Compound, Space group, Method, Remark, Result
YMg5Pd6, P2/m, r2SCAN meta-GGA, -, unit-cell volume (12 atoms) 201.5 Å³; volume per atom 16.79 Å³
AsGaCl6, R-3, DFT (PBEsol), -, "unit-cell volume (hexagonal axes, Z = 3) 531.7 Å³"
Sc2NiRh, Fm-3m, r2SCAN meta-GGA, -, unit cell volume 258.4 Å³; number of atoms in the cell 16
CrPt2Ni2, C2/m, r2SCAN meta-GGA, not the ground state, cell volume 131.7 Å³; number of formula units Z 2